Calculations on orthorhombic As₂HPd [#53] with r2SCAN yield a density of 7.06 g/cm³, a cohesive energy of 3.11 eV/atom and a states at Fermi level of 0.21 per eV per atom.
With r²SCAN+D4, we obtain for triclinic Cl₄MoO [#2] a density of 2.91 g/cm³ and an energy above competing phases of -26 meV/atom.
Calculations on PaHfTc2 [Fm-3m] with r2SCAN yield a density of 13.43 g/cm³, a cohesive energy of 6.70 eV/atom and a states at Fermi level of 0.63 per eV per atom.
With r²SCAN+rVV10, we obtain for SnBrCl [Pnma] a density of 4.36 g/cm³ and a cohesive energy of 3.10 eV/atom.
With r2SCAN, we obtain for CsMgPO4 [Pnma] a density of 3.49 g/cm³, an energy above competing phases of -50 meV/atom and a cohesive energy of 5.18 eV/atom.
With r2SCAN, we obtain for Cs4Ni3IrO8 [Amm2] a density of 4.73 g/cm³, an energy above competing phases of 37 meV/atom and a cohesive energy of 4.18 eV/atom.
With r2SCAN, we obtain for trigonal LaLi₃P₂ [#164] a density of 3.43 g/cm³, an energy above competing phases of -17 meV/atom and a cohesive energy of 3.73 eV/atom.
Calculations on Cs3Pt2Ge2I [Cmcm] with r²SCAN+rVV10 yield a density of 5.83 g/cm³, a cohesive energy of 3.74 eV/atom and a states at Fermi level of 0.21 per eV per atom.
Calculations on beta-AsBiO₄ with r2SCAN yield a density of 7.60 g/cm³, an energy above competing phases of -136 meV/atom and a cohesive energy of 4.18 eV/atom. Experiment gives it a density of 7.64 g/cm³ (tetrarooseveltite, scheelite type, from X-ray cell).
With PBE, we obtain for rock-salt VC [Fm-3m] a density of 5.83 g/cm³, an energy above competing phases of 86 meV/atom, a cohesive energy of 7.06 eV/atom and a states at Fermi level of 0.57 per eV per atom. Experimentally, it has a density of 5.8 g/cm³ (NaCl type, X-ray density) and a cohesive energy of 6.93 eV per atom (NaCl type).
Calculations on tetragonal Co₅FeSi₂ [#123] with r2SCAN yield a density of 7.86 g/cm³, an energy above competing phases of -6 meV/atom, a cohesive energy of 5.04 eV/atom and a states at Fermi level of 0.39 per eV per atom.
With r2SCAN, we obtain for tetragonal Al₄Ba [#139] a density of 3.45 g/cm³, an energy above competing phases of -107 meV/atom, a cohesive energy of 3.56 eV/atom and a states at Fermi level of 0.23 per eV per atom. Experimentally, it has a density of 3.54 g/cm³ (X-ray density).
With r2SCAN, we obtain for tetragonal SiTiZr [#139] a density of 5.22 g/cm³, an energy above competing phases of 14 meV/atom and a states at Fermi level of 0.50 per eV per atom.
With r2SCAN, we obtain for monoclinic AgCdN₃O₆ [#5] a density of 3.57 g/cm³ and a cohesive energy of 3.53 eV/atom.
Calculations on orthorhombic AlReSi [#72] with r²SCAN+rVV10 yield a density of 9.97 g/cm³, an energy above competing phases of 28 meV/atom and a cohesive energy of 6.02 eV/atom.
With r2SCAN, we obtain for tetragonal Ca₂F₇La [#139] a density of 4.52 g/cm³, an energy above competing phases of 50 meV/atom and a cohesive energy of 5.73 eV/atom.
Calculations on Cs2HgPdF6 [I4/mmm] with r2SCAN yield a density of 5.89 g/cm³, an energy above competing phases of 12 meV/atom and a cohesive energy of 3.28 eV/atom.
Calculations on trigonal Bi₂EuMg₂ [#164] with r²SCAN+rVV10 yield a density of 6.67 g/cm³, an energy above competing phases of -132 meV/atom and a cohesive energy of 2.95 eV/atom.
Calculations on hexagonal BeF₄KLi [#173] with r2SCAN yield a density of 2.32 g/cm³, an energy above competing phases of -1 meV/atom and a cohesive energy of 4.72 eV/atom.
With r²SCAN+rVV10, we obtain for KMn2Se3 [C2/m] a density of 3.77 g/cm³, an energy above competing phases of 95 meV/atom and a cohesive energy of 3.62 eV/atom.
With r2SCAN, we obtain for tetragonal Al₄DyMo₂ [#139] a density of 6.39 g/cm³, an energy above competing phases of 9 meV/atom and a states at Fermi level of 0.45 per eV per atom.
Calculations on LaGaSi [I41md] with r2SCAN yield a density of 5.83 g/cm³, an energy above competing phases of -14 meV/atom, a cohesive energy of 4.62 eV/atom and a states at Fermi level of 0.27 per eV per atom.
With r²SCAN+rVV10, we obtain for orthorhombic BrCs₃Ge₂Pt₂ [#59] a density of 5.94 g/cm³, a cohesive energy of 3.83 eV/atom and a states at Fermi level of 0.12 per eV per atom.
With r²SCAN+U, we obtain for monoclinic F₄LiMo [#13] a density of 4.24 g/cm³.